| compound | space group | theory | result |
|---|---|---|---|
| magnesium cobalt hydride | Cmcm | r²SCAN | unit cell volume 255.4 Å³; number of formula units Z 4 |
| ZrSn2S2Se4 | C2/m | rVV10 | cell volume V (Z = 2) 465.4 Å³ |
| titanium monoselenide | P63/mmc | PET-MAD-S 1.6 (machine-learned potential) | unit cell volume 69.01 Å³; number of formula units Z 2 |
| Rb2BaP4O12 | I-4 | r²SCAN | conventional cell volume 635.7 Å³; number of atoms in the cell 38 |
| C8H2Br4O4 | C2/m | rVV10 | volume of the unit cell 565.6 Å³; number of atoms in the cell 36 |
| La2SF4 | R-3m | HSE | unit cell volume (hexagonal axes, 21 atoms) 339.4 Å³ |
| gold | - | GGA-PBEsol | unit cell volume (4 atoms) 67.83 Å³; volume per atom 16.96 Å³ |
| Sb | Pm-3m | PBE+D3(BJ) | cell volume V 28.81 Å³; number of atoms in the cell 1; volume per atom 28.81 Å³ |